DFT results

- Ba4Hf3S10 (space group I4/mmm): DFT-r2SCAN total magnetic moment per formula unit 0.00 μB
- Ba2As (space group R-3m): r2SCAN+rVV10 (remark: the magnetic order is undecided) total magnetic moment per formula unit 0.91 μB
- YMo2Mn intermetallic (space group P4/nmm): DFT-r2SCAN total magnetic moment per formula unit 1.6 μB
- L12 Ni3Cr: WC total magnetic moment per formula unit 2.18 μB
- LiC6 (lithium carbide) (space group R-3m): DFT-r2SCAN total magnetic moment per formula unit 0.00 μB
- CaNiScO4 (calcium nickel scandium oxide) (space group Pc): r2SCAN+U (remark: the magnetic order is undecided) total magnetic moment per formula unit 0.00 μB
- VNbO4 (vanadium niobium oxide) (space group I-4m2): SCAN (remark: another spin order may be lower) total magnetic moment per formula unit 1.98 μB
- SrPdPtO6 (strontium palladium platinum oxide) (space group P312): DFT-r2SCAN total magnetic moment per formula unit 0.00 μB
- ZrTiBr (space group P-3m1): rev-vdW-DF2 total magnetic moment per formula unit 0.00 μB
- L21 AlHfPd2: r2SCAN+rVV10 total magnetic moment per formula unit 0.00 μB
- NaCa5O6 (space group C2/m): DFT-r2SCAN total magnetic moment per formula unit 0.99 μB
- Fe2Ni3Pt2 (space group C2/m): DFT-r2SCAN total magnetic moment per formula unit 9.16 μB
- Ti6Rb2O6N3 (space group P-31m): DFT-r2SCAN total magnetic moment per formula unit 0.00 μB
- Al2Ir2FeMnZr2 (space group P-4m2): r2SCAN+rVV10 (remark: another spin order may be lower) total magnetic moment per formula unit 4.86 μB
- La2IrGa intermetallic (space group P21/m): DFT-r2SCAN total magnetic moment per formula unit 0.00 μB
- PuAl2 intermetallic (space group Cmmm): optB86b-vdW total magnetic moment per formula unit 0.00 μB
- γ′-AlNi3: DFT-r2SCAN total magnetic moment per formula unit 0.89 μB
- half-Heusler NiScSb (space group F-43m): r2SCAN+rVV10 total magnetic moment per formula unit 0.00 μB
- La2SnSe5 (lanthanum tin selenide) (space group Pbam): HSEsol total magnetic moment per formula unit 0.00 μB
- ZrCd7Sb16 (zirconium cadmium antimonide) (space group C2): r2SCAN+rVV10 total magnetic moment per formula unit 0.00 μB
- CrNbO4 (chromium niobium oxide) (space group C2/m): r2SCAN+U total magnetic moment per formula unit 0.00 μB
- FeCr2S4 (iron chromium sulfide) (space group P-3m1): DFT-PBE total magnetic moment per formula unit 2.00 μB
- Ni2MnGa intermetallic (space group I4/mmm): DFT-r2SCAN total magnetic moment per formula unit 4.41 μB
- Ge2SeS (space group P21/m): r2SCAN+D4 total magnetic moment per formula unit 0.00 μB